Simulation summary

Q: What does TASK give for HgS2Sn (P63mc, hexagonal)?
A: The electron effective mass m* is 0.29 m0.

Task: estimate the DFT (r2SCAN) result for SrCuCmS3 (Cmcm, orthorhombic).
Answer: electron effective mass m* 0.75 m0

Q: What does r²SCAN+rVV10 give for Na3Pm2AcSe6 (C2/m)?
A: The electron effective mass m* is 0.52 m0.

Q: What does r²SCAN+SOC give for Br4In3K (Cmmm, orthorhombic) (remark: doubtful)?
A: The electron effective mass m* is 0.32 m0.

Task: estimate the DFT (PBEsol) result for ordered NaMg0.5Cd0.5As (P-4m2, tetragonal) (remark: doubtful: the gap is so narrow that the bands may be inverted).
Answer: electron effective mass m* 0.04 m0

Q: What does DFT (r2SCAN) give for Bi6ZnO7(PO4)2 (C2)?
A: The electron effective mass m* is 0.78 m0.

Q: What does r²SCAN+rVV10 give for C13H15Cl2NO3Ru (P-1, triclinic)?
A: The electron effective mass m* is 9.90 m0.

Q: What does r²SCAN+rVV10 give for Ag2BaSe3SiTe (P1, triclinic)?
A: The electron effective mass m* is 0.45 m0.

Task: estimate the r²SCAN+U+rVV10 result for Cl8Mn2PbTl (P-3, trigonal).
Answer: electron effective mass m* 0.46 m0

Task: estimate the DFT (r2SCAN) result for O4Rb5Sc (Pmmn, orthorhombic).
Answer: electron effective mass m* 0.53 m0

Q: What does SCAN give for Ba5Bi2OTe (P4/mmm, tetragonal)?
A: The electron effective mass m* is 0.22 m0.

Task: estimate the DFT (r2SCAN) result for KIn(SO4)2 (C2/m).
Answer: electron effective mass m* 0.77 m0

Q: What does r²SCAN+rVV10 give for K2S6Sb2U (C2/m, monoclinic)?
A: The electron effective mass m* is 15.00 m0.

Task: estimate the N12-SX result for Na2ZnSnS4 (I-42m).
Answer: electron effective mass m* 0.29 m0

Q: What does DFT (r2SCAN) give for BaInO4Y (P21/c, monoclinic)?
A: The electron effective mass m* is 0.38 m0.

Task: estimate the DFT (PBEsol) result for double perovskite barium yttrium niobate (biaxial ε_∥ = +0.8%, (001) plane) (remark: doubtful).
Answer: electron effective mass m* 0.66 m0

Task: estimate the r²SCAN+rVV10 result for Ac2S6Tl3Y (C2/m, monoclinic).
Answer: electron effective mass m* 0.91 m0

Task: estimate the r²SCAN+rVV10 result for NaPb2CeS4 (P2/m).
Answer: electron effective mass m* 4.50 m0

Task: estimate the LAK result for Ga2S2Te (I41md) (+1% uniaxial strain along [100]) (remark: doubtful: the cell may not be fully relaxed).
Answer: electron effective mass m* 0.45 m0

Task: estimate the DFT (r2SCAN) result for Ga5P4As (R3m).
Answer: electron effective mass m* 0.31 m0

Q: What does r²SCAN+rVV10 give for C13H15NO2 (P-1)?
A: The electron effective mass m* is 8.70 m0.

Q: What does rev-vdW-DF2 give for Se4TeZr (C2/m, monoclinic) (biaxial ε_∥ = -3%, (100) plane)?
A: The electron effective mass m* is 0.40 m0.

Task: estimate the r²SCAN+rVV10 result for C15H12Cl2N2O2 (P-1, triclinic).
Answer: electron effective mass m* 30.00 m0

Task: estimate the TASK result for CdO3Sn2 (P4mm, tetragonal).
Answer: electron effective mass m* 0.84 m0